We ran rVV10 on SnSeTe (P6₃mc, No. 186) (remark: doubtful: it relaxed to a cell whose proportions differ from the given one's by over 8%) and found that its wavenumber of the lowest-lying optical phonon at the Brillouin zone centre (negative if imaginary) is 14.72 cm-1.